First-principles data

Formula; Symmetry; Functional; Result
Sr2TiPt4Sn3; P-4m2; r2SCAN meta-GGA; unit cell volume (Z = 1) 225.7 Å³
HfMoTiN3; P-3m1; DFT (PBEsol); "volume of the unit cell 122.3 Å³; number of formula units Z 2; volume per atom 10.19 Å³"
CI3F3Si; C2/m; rVV10; cell volume V (32 atoms) 889.7 Å³
PrNi2B2C; I4/mmm; r2SCAN meta-GGA; "unit cell volume 136.9 Å³; number of formula units Z 2"
Cu4In4Te3SeS4; P1; PET-OMat-S+D3(BJ) (machine-learned potential); "unit cell volume (16 atoms) 389.7 Å³; volume per atom 24.36 Å³"
Ba2TaO3N; Cmme; r2SCAN meta-GGA; volume of the conventional unit cell (Z = 4) 456.4 Å³
SrZn3In9; C2/m; r2SCAN meta-GGA; volume of the unit cell (26 atoms) 636.2 Å³
Sc2CF2; P-3m1; r2SCAN+rVV10; "unit cell volume 60.70 Å³; number of formula units Z 1"
MgHg2Te3; Cc; r2SCAN meta-GGA; "unit cell volume 835.7 Å³; number of atoms in the cell 24"
BaCdB2O5; C2; r2SCAN+D3(BJ); "volume of the conventional unit cell 244.2 Å³; number of atoms in the cell 18"
Y2Cd2AlGa; Amm2; r2SCAN meta-GGA; unit cell volume (12 atoms) 271.4 Å³
TlInPBi; Cc; r2SCAN+D3(BJ); "unit-cell volume 512.4 Å³; number of formula units Z 4"
CoPt2Al4; R-3m; vdW-DF3-opt1; "unit cell volume (hexagonal axes) 308.6 Å³; number of atoms in the cell 21"
BaSrAg2Te2F2; P4mm; r2SCAN meta-GGA; "unit cell volume 191.4 Å³; number of atoms in the cell 8"
RbKTeO3; P-3; r2SCAN meta-GGA; "unit cell volume (12 atoms) 255.1 Å³; volume per atom 21.26 Å³"
Cd3PbS3Se; P4/mmm; r2SCAN meta-GGA; "unit cell volume (Z = 1) 181.2 Å³; volume per atom 22.66 Å³"
V4GaSnC2; P-6m2; PET-MAD-S 1.6 (machine-learned potential); volume of the conventional unit cell (8 atoms) 101.0 Å³
HfRu2Ga; P4/mmm; r2SCAN meta-GGA; "volume of the conventional unit cell 60.35 Å³; number of formula units Z 1; volume per atom 15.09 Å³"
Li5TiAs3; C2/c; HSE06 hybrid DFT; unit cell volume (Z = 4) 647.3 Å³
LaRhIn5; P4/mmm; r2SCAN meta-GGA; volume of the unit cell (7 atoms) 169.2 Å³
ordered Ta0.5Nb0.5Ir2; P1; r2SCAN meta-GGA; conventional cell volume (6 atoms) 92.29 Å³
Na2O; Fm-3m; BLYP; "unit-cell volume 176.8 Å³; number of formula units Z 4"
MnHfSi2Se6; R3; HSE06+D3; "cell volume V (hexagonal axes) 681.9 Å³; number of atoms in the cell 30"
WMo3S8; P63/mmc; PET-OMat-S+D3(BJ) (machine-learned potential); "unit cell volume 420.8 Å³; number of formula units Z 2"